DFT results

Crystal	Symmetry	Theory	Result
monoclinic NiPtBi4	P21/c, No. 14	r2SCAN+rVV10	states at the Fermi level 0.33 per eV per atom
Al6N3PAs2	P31m	HSE06	density of states within about 0.4 eV of the Fermi level 0.050 states/eV per atom